With r²SCAN+rVV10, we obtain for amorphous Zn30.1In13.2Si2.3O54.4 (remark: a learned potential made the glass) a density of 5.86 g/cm³. With PBEsol, we obtain for In3Al5Cu4Fe2 (C2) a density of states within about 0.4 eV of the Fermi level of 0.544 states/eV per atom, a spin polarisation near the Fermi level of -17.96 %, a largest spin moment on one atom of 0.383 μB and an energy of mixing from FeCu2Al4 and FeCu2In4 in the I4/mmm structure of 50.49 meV/atom. Measurements on CuBaSeF (P4/nmm) find a band gap of 3.0 eV (298 K, bulk sample, undoped). With HSEsol, we obtain for CuBaSeF (P4/nmm) a calculated least direct gap of 2.46 eV. With r²SCAN+rVV10 with HSE06 band edges, we obtain for Pna21 MgGeN2(010) on P21/m HfSe3(001) a valence offset (film less substrate) of -0.634 eV and a conduction offset (film less substrate) of 2.70 eV. Calculations on CrZnRb2S4 (Fddd) with r²SCAN+rVV10 yield an electron density of states mass of 7.2 m_e, an effective density of conduction states at 300 K of 4.8e+20 per cm³, a distance to the next conduction band of its spin of 0.00 eV, a hole mass of 9.8 m_e, a hole density of states mass of 8.4 m_e and an effective density of valence states at 300 K of 6.1e+20 per cm³. With r²SCAN+SOC, we obtain for holes in HgCd2SeS2 (Cmc21) (remark: The undoped crystal's own electrons and holes change the coefficient by 10 μV/K or more up to 10¹⁸ per cm³ at 900 K, and the second set's often at heavier doping and lower temperature too. Those values hang on the gap, and on giving electrons and holes the same relaxation time. r2SCAN usually makes a gap too narrow. HSE06 gives these bands a gap of 1.34 eV) a highest power factor over relaxation time (with a coefficient of at least 100 microvolt per K, 300 K) of 7.3 ×10¹⁰ W/(m K² s). Calculations on GdPS(001) (Pnma) (terminated by S over S and Gd) with r2SCAN yield a tensile surface stress averaged over directions of 2.8 N/m. With r2SCAN, we obtain for Sc4GeSbTe2 (P2/m) a colour CIELAB (L*) of 69, a colour CIELAB (a*) of 3, a colour CIELAB (b*) of 4 and a colour CIELAB (C*) of 5. Calculations on Ta3AsP2 (P-6m2) with PBEsol yield an elastic constant C33 of 423.8 GPa, an elastic constant C44 of 208.1 GPa, a Drude plasma energy (mean over directions) of 2.051 eV, a Drude plasma energy (in the basal plane) of 1.904 eV, a Drude plasma energy (along c) of 2.317 eV and a resistivity times mean free path, ρλ (mean over directions) of 53.09 10⁻¹⁶ Ω m². With r2SCAN, we obtain for the (11-26) face of lithium antimonate (LiSbO3) (R3c) (remark: may be polar) a surface energy of 1.72 J/m2. Calculations on ZnMgCdSSe2 (Cc) (-1.5% axial strain in the [010] direction) with PBEsol yield an energy relative to the unstrained cell of 0.949 meV/atom and a uniaxial stress, positive in tension of -0.837 GPa. With r2SCAN, we obtain for Sn2Ni3Li3 (R3m) a resistivity times mean free path along worst axis of 23.9 ×10⁻¹⁶ Ω m². Calculations on PtCaGe(101) (Pnma) with r2SCAN yield a work function of 2.87 eV. With r2SCAN, we obtain for Sc2Ni4Zn3 (Cmce) a volume of 14.0 Å³/atom. Calculations on Ca2OsO6 (P-3) with r2SCAN yield a volume of 11.7 Å³/atom. Calculations on Mg2GeBi (R3m) with r²SCAN+rVV10 yield a states at the Fermi level of 0.26 per eV per atom. With r²SCAN with HSE06 band edges, we obtain for a Cu interstitial defect in palladium(II) selenide (PdSe) (P42/mbc) a transition level above valence band (+1/0) of 0.91 eV and a transition level below conduction band (+1/0) of 0.01 eV. Measurements on Au (Fm-3m) find a plasma energy of 9.1 eV (Drude model parameter). Calculations on Au (R-3m) with r2SCAN yield a plasma frequency of 8.97 eV, a rms Fermi velocity of 13.8 ×10⁵ m/s, a resistivity times mean free path of 8.58 ×10⁻¹⁶ Ω m², a lowest plasma frequency of 8.80 eV, a highest plasma frequency of 9.05 eV and a resistivity times mean free path along best axis of 8.15 ×10⁻¹⁶ Ω m². With r2SCAN, we obtain for AuSmGe (P63mc) a formation energy of -0.94 eV/atom. Calculations on carbon subsulfide (C3S2) (Cmce) (+4.5% shear, axes [100] and [010]) with HSE06+D3 yield a mean distance to the nearest neighbour of 1.380 Å, a shortest distance from S to its first shell of neighbours of 1.542 Å and a longest distance from S to its first shell of neighbours of 1.542 Å. With r²SCAN+rVV10, we obtain for Cd2GeSiAs4 (I-4) a gap slope with pressure of 93.7 meV/GPa, a calculated gap slope with log volume of -6.31 eV, a calculated least direct gap slope with log volume of -6.31 eV and a hydrostatic bulk modulus of 67.3 GPa. With r²SCAN+U, we obtain for Mn2MgSi4O12 (C2) an electron density of states mass of 2.0 m_e, an effective density of conduction states at 300 K of 7.3e+19 per cm³, a distance to the next conduction band of its spin of 2.27 eV, a distance to the conduction bottom of the other spin of 0.33 eV, a hole mass of 4.3 m_e and a hole density of states mass of 3.8 m_e. With r²SCAN+U, we obtain for Cu3As4O6F6 (I23) a net magnetic moment of 0.00 μB/atom. With r²SCAN+rVV10, we obtain for hexagonal niobium disilicide (10-10) on top of thortveitite-type indium disilicate (010) (remark: this method failed a lab check: work of separation) a work of separation of 2.50 J/m². Calculations on SnIn5Ni2Sr2 (C2) with MACE-MPA-0 (machine-learned potential) yield a volume of 25.2 Å³/atom. Calculations on Ba2SrV2O8 (R-3m) with r2SCAN yield a hole mass (harmonic mean over directions) of 2.586 m_e. Calculations on V2O11Se2 (C2/c) with r2SCAN yield an electron mass (at 6° from a) of 1.2 m_e, an electron mass (along b) of 5.5 m_e and an electron mass (at 6° from the normal to the ab plane) of 8.0 m_e. With r2SCAN, we obtain for ZnPt2TiCa (I-4m2) an elastic constant (C11) of 129 GPa, an elastic constant (C12) of 92.0 GPa, an elastic constant (C13) of 104 GPa, an elastic constant (C33) of 193 GPa, an elastic constant (C44) of 21.7 GPa and an elastic constant (C66) of 44.6 GPa. Calculations on Co4HfB4 (P42/n) with r2SCAN yield a states at the Fermi level per eV per atom of its element (Hf 5d) of 0.24, a states at the Fermi level per eV per atom of its element (Co 3d) of 0.29 and a states at the Fermi level per eV per atom of its element (B 2p) of 0.086. Calculations on YCo2In5 (Immm) with r2SCAN yield a plasma frequency of 2.64 eV, a rms Fermi velocity of 3.38 ×10⁵ m/s, a resistivity times mean free path of 26.3 ×10⁻¹⁶ Ω m², a lowest plasma frequency of 2.40 eV, a highest plasma frequency of 2.90 eV and a resistivity times mean free path along best axis of 22.9 ×10⁻¹⁶ Ω m². With r2SCAN, we obtain for the (011) surface of Ag2FeSiS4 (Pc) (ending in half a plane of Ag over Ag and S and, on the other side, ending in half a plane of Ag over S) a mean surface energy of 0.35 J/m² and a mean tensile surface stress averaged over directions of 0.1 N/m. Calculations on a C interstitial defect in amorphous Y2O3 with HSE06 (remark: this method failed its lab check; a learned potential made the glass) yield a standard deviation over sites of the transition level above valence band (-3/-4) of 0.38 eV, a standard deviation over sites of the transition level above valence band (+4/+2) of 0.29 eV, a standard deviation over sites of the transition level above valence band (+2/0) of 0.26 eV, a standard deviation over sites of the transition level above valence band (+1/-1) of 0.12 eV, a standard deviation over sites of the transition level above valence band (-2/-4) of 0.38 eV and a standard deviation over sites of the transition level above valence band (+2/-1) of 0.19 eV.